crystal; symmetry; method; remark; result
InAl2Sb3; P63mc; r2SCAN+rVV10; -; "conventional cell volume 370.9 Å³; number of formula units Z 2"
Ba2B5O9(OH); P21/c, No. 14; r2SCAN meta-GGA; -; conventional cell volume (72 atoms) 844.6 Å³
half-Heusler ZrCoSb; F-43m, No. 216; BLYP; -; "conventional cell volume 237.4 Å³; number of atoms in the cell 12; volume per atom 19.78 Å³"
LaAu3O4; Pm-3n, No. 223; SevenNet-0 (machine-learned potential); -; "conventional cell volume 239.0 Å³; number of atoms in the cell 16"
Th5SiSe5; C2/m, No. 12; r2SCAN meta-GGA; -; "conventional cell volume (Z = 2) 628.5 Å³; volume per atom 28.57 Å³"
Mn3CoIr2Si6; C2/m, No. 12; DFT (PBEsol); -; "conventional cell volume 273.4 Å³; number of formula units Z 2"
La3Ge3Cl2; C2/m, No. 12; r2SCAN+rVV10; -; "conventional cell volume (Z = 4) 828.2 Å³; volume per atom 25.88 Å³"
KNa2CuO2; C2/m, No. 12; r2SCAN+rVV10; -; "conventional cell volume (Z = 2) 189.8 Å³; volume per atom 15.82 Å³"
3R-NbSe2; R3m; GFN1-xTB (tight binding); doubtful: it relaxed to a cell whose proportions differ from the given one's by over 8%; conventional cell volume (hexagonal axes, 9 atoms) 158.9 Å³
Na2O; Pn-3m, No. 224; revPBE; -; "conventional cell volume (Z = 2) 132.8 Å³; volume per atom 22.14 Å³"
NaAgTl2S2Se2; C2; DFT-LDA; -; conventional cell volume (16 atoms) 433.5 Å³
Re3S5Te; Cm, No. 8; BEEF-vdW; -; conventional cell volume (Z = 2) 364.1 Å³